DFT results

We ran MACE-MPA-0 (machine-learned potential) on HgCu3S3Te (P3m1) and found that its arithmetic mean of the Voigt and Reuss shear moduli is 14.70 GPa, its aggregate Young's modulus Y (VRH) is 40.72 GPa, its C11 is 79.06 GPa, its C12 is 51.74 GPa, its C13 is 44.98 GPa and its C33 is 91.61 GPa.
We ran vdW-DF on LaAgO (P4/nmm) and found that its arithmetic mean of the Voigt and Reuss shear moduli is 17.32 GPa, its aggregate Young's modulus Y (VRH) is 46.26 GPa, its C11 is 86.52 GPa, its C12 is 32.28 GPa, its C13 is 30.68 GPa and its C33 is 65.09 GPa.
We ran PET-OMAD-S (machine-learned potential) on RuGe (Pm-3m) and found that its arithmetic mean of the Voigt and Reuss shear moduli is 85.26 GPa, its aggregate Young's modulus Y (VRH) is 226.3 GPa, its C11 is 379.9 GPa, its C12 is 137.6 GPa, its C44 is 67.18 GPa and its Γ-point frequency of the computational cell's topmost phonon branch is 242.3 cm-1.
When VPd2Cu (I4/mmm) is calculated with PET-OMat-S (machine-learned potential), the arithmetic mean of the Voigt and Reuss shear moduli is 77.29 GPa, the aggregate Young's modulus Y (VRH) is 200.3 GPa, the ν (Hill average) is 0.296, the polycrystalline longitudinal sound velocity is 5.228 km s⁻¹, the speed of sound (shear waves, polycrystal) is 2.815 km s⁻¹ and the Debye temperature (elastic) is 388.8 K.